Mn$_3$SnGe$_2$ (manganese tin germanide) in P6/mmm by PBEsol+DMFT -> largest persistent d-electron local moment in the paramagnet 1.815 μB, largest equal-time local magnetic moment of any d shell 2.529 μB
tetramanganese nitride in Pm$\bar{3}$m, biaxially strained by -1.5% in the (110) plane by PBEsol+DMFT -> largest persistent d-electron local moment in the paramagnet 2.805 μB, largest equal-time local magnetic moment of any d shell 3.236 μB
TiZr8 in P6/mmm by PBEsol+DMFT -> largest persistent d-electron local moment in the paramagnet 0.247 μB, largest equal-time local magnetic moment of any d shell 1.624 μB, quasiparticle mass enhancement 1.061
Ti2SSe3 in Pm, -1.5% uniaxial strain along [100] by PBEsol+DMFT -> largest persistent d-electron local moment in the paramagnet 0.080 μB, largest equal-time local magnetic moment of any d shell 1.465 μB, quasiparticle mass enhancement 1.097
intermetallic MoCoCu$_2$ in P4/mmm by PBEsol+DMFT -> largest persistent d-electron local moment in the paramagnet 0.354 μB, largest equal-time local magnetic moment of any d shell 1.817 μB, quasiparticle mass enhancement 1.304
B20 RuGe in P2$_1$3 by PBEsol+DMFT -> largest persistent d-electron local moment in the paramagnet 0.078 μB, largest equal-time local magnetic moment of any d shell 1.468 μB
intermetallic MgNiPtZn in F$\bar{4}$3m, cell parameters taken from MgIrPtZn by PBEsol+DMFT -> largest persistent d-electron local moment in the paramagnet 0.118 μB, largest equal-time local magnetic moment of any d shell 0.899 μB, quasiparticle mass enhancement 1.308
cubic perovskite BaMoO$_3$, Ag atom occupying a Mo lattice site, 1 out of 8 by PBEsol+DMFT -> largest persistent d-electron local moment in the paramagnet 1.580 μB, largest equal-time local magnetic moment of any d shell 2.163 μB
Pd2Ni in I4/mmm, (100) surface, 4.1 Å film by PBEsol+DMFT -> largest persistent d-electron local moment in the paramagnet 0.910 μB, largest equal-time local magnetic moment of any d shell 1.077 μB
MgRhCo2C in P4/mmm, +2.25% biaxial strain in the (001) plane by PBEsol+DMFT -> largest persistent d-electron local moment in the paramagnet 0.531 μB, largest equal-time local magnetic moment of any d shell 1.481 μB, quasiparticle mass enhancement 2.261
intermetallic LaY$_2$Co$_4$Pb$_2$ in C2/m, cell parameters taken from LaY$_2$Co$_4$Ga$_2$ by PBEsol+DMFT -> largest persistent d-electron local moment in the paramagnet 0.358 μB, largest equal-time local magnetic moment of any d shell 1.459 μB, quasiparticle mass enhancement 1.489
VCoSi (vanadium cobalt silicide) in R$\bar{3}$m, (11$\bar{2}$0) face, 5.6 Å thick layer by PBEsol+DMFT -> largest persistent d-electron local moment in the paramagnet 1.910 μB, largest equal-time local magnetic moment of any d shell 2.620 μB, quasiparticle mass enhancement 2.512
manganese(II) hexafluorotitanate in Fm$\bar{3}$m, biaxially strained by -1% in the (111) plane by PBEsol+DMFT -> largest persistent d-electron local moment in the paramagnet 4.891 μB, largest equal-time local magnetic moment of any d shell 4.902 μB
(11$\bar{2}$0)-oriented intermetallic Pt$_2$NiAg surface in R$\bar{3}$m, 4.1 Å thick layer by PBEsol+DMFT -> largest persistent d-electron local moment in the paramagnet 0.874 μB, largest equal-time local magnetic moment of any d shell 1.056 μB
Sr$_2$HfNiO$_6$ (strontium hafnium nickel oxide) in P4/mmm by PBEsol+DMFT -> largest persistent d-electron local moment in the paramagnet 0.190 μB, largest equal-time local magnetic moment of any d shell 1.231 μB, quasiparticle mass enhancement 1.170
CoPd3Ni4 in I4/mmm, (100) surface, 7.4 Å film by PBEsol+DMFT -> largest persistent d-electron local moment in the paramagnet 1.854 μB, largest equal-time local magnetic moment of any d shell 1.953 μB
MoCu$_3$S$_4$ (molybdenum copper sulfide) in P$\bar{4}$2m by PBEsol+DMFT -> largest persistent d-electron local moment in the paramagnet 0.587 μB, largest equal-time local magnetic moment of any d shell 1.825 μB, quasiparticle mass enhancement 1.529
intermetallic CrRuFeGa in F$\bar{4}$3m, cell parameters taken from CrRuFeAl by PBEsol+DMFT -> largest persistent d-electron local moment in the paramagnet 1.378 μB, largest equal-time local magnetic moment of any d shell 2.350 μB, quasiparticle mass enhancement 2.354
intermetallic IrCo$_5$Al$_2$ in Amm2, Pt atom occupying an Ir lattice site, 1 out of 4 by PBEsol+DMFT -> largest persistent d-electron local moment in the paramagnet 0.787 μB, largest equal-time local magnetic moment of any d shell 1.587 μB
MnAg3 in P4/mmm, +3.6% shear strain between [110] and [001] by PBEsol+DMFT -> largest persistent d-electron local moment in the paramagnet 3.852 μB, largest equal-time local magnetic moment of any d shell 3.910 μB
MnS$_6$F$_2$ in C2/m, atomically thin sheet, 2-layer stack by PBEsol+DMFT (remark: not the ground state) -> largest persistent d-electron local moment in the paramagnet 4.899 μB, largest equal-time local magnetic moment of any d shell 4.910 μB
SrFe$_2$O$_6$ (strontium iron oxide) in P6$_3$/mcm by PBEsol+DMFT (remark: not the ground state) -> largest persistent d-electron local moment in the paramagnet 2.811 μB, largest equal-time local magnetic moment of any d shell 3.082 μB
Hf$_2$TiTe$_6$ (hafnium titanium telluride) in P$\bar{3}$m1 by PBEsol+DMFT -> largest persistent d-electron local moment in the paramagnet 0.128 μB, largest equal-time local magnetic moment of any d shell 1.519 μB, quasiparticle mass enhancement 1.089
WMo$_2$TaO$_8$ (tungsten molybdenum tantalum oxide) in P2/m by PBEsol+DMFT -> largest persistent d-electron local moment in the paramagnet 0.585 μB, largest equal-time local magnetic moment of any d shell 1.772 μB, quasiparticle mass enhancement 1.513
VWS3Se in Imm2, neutral antisite Se on the W sublattice, 24-atom host supercell by PBEsol+DMFT -> largest persistent d-electron local moment in the paramagnet 0.507 μB, largest equal-time local magnetic moment of any d shell 1.840 μB
RhCo6Al in P-6m2 by PBEsol+DMFT -> largest persistent d-electron local moment in the paramagnet 0.606 μB, largest equal-time local magnetic moment of any d shell 1.568 μB, quasiparticle mass enhancement 1.923
TiCuSb (titanium copper antimonide) in I4/mmm by PBEsol+DMFT -> largest persistent d-electron local moment in the paramagnet 0.200 μB, largest equal-time local magnetic moment of any d shell 1.709 μB, quasiparticle mass enhancement 1.215
MnNi$_5$Sb (manganese nickel antimonide) in P4/mmm, Re atom occupying a Mn lattice site, 1 out of 4 by PBEsol+DMFT -> largest persistent d-electron local moment in the paramagnet 3.553 μB, largest equal-time local magnetic moment of any d shell 3.703 μB
intermetallic Co$_2$PtAl$_3$ in P4/mmm by PBEsol+DMFT -> largest persistent d-electron local moment in the paramagnet 0.129 μB, largest equal-time local magnetic moment of any d shell 1.317 μB, quasiparticle mass enhancement 1.266
LiFe$_2$IO$_6$ in R3, cell parameters taken from LiNi$_2$IO$_6$ by PBEsol+DMFT -> largest persistent d-electron local moment in the paramagnet 4.686 μB, largest equal-time local magnetic moment of any d shell 4.714 μB
intermetallic NbAuAl$_2$ in P4/mmm, +2% (100) biaxial strain, out-of-plane dimension fixed by PBEsol+DMFT -> largest persistent d-electron local moment in the paramagnet 0.110 μB, largest equal-time local magnetic moment of any d shell 1.734 μB, quasiparticle mass enhancement 1.105
W$_2$Fe$_3$P (tungsten iron phosphide) in P6$_3$/mmc by PBEsol+DMFT -> largest persistent d-electron local moment in the paramagnet 0.796 μB, largest equal-time local magnetic moment of any d shell 1.910 μB, quasiparticle mass enhancement 1.962